When SnC₆Si (Amm2) (uniaxially strained by +2% along [010]) is calculated with rev-vdW-DF2, the volume is 15.9 Å³/atom.